| Compound | Space group | Functional | Superconducting gap [meV] | London penetration depth [nm] | Coherence length [nm] | Sommerfeld coefficient with phonon enhancement [mJ/(K² mol of formula units)] | States of both spins at Fermi level [per eV per atom] | Plasma energy [eV] |
|---|---|---|---|---|---|---|---|---|
| NbTe₃ | Cmcm, #63 | r2SCAN meta-GGA | 0.12 | 79 | 580 | 6.0 | 0.43 | 3.1 |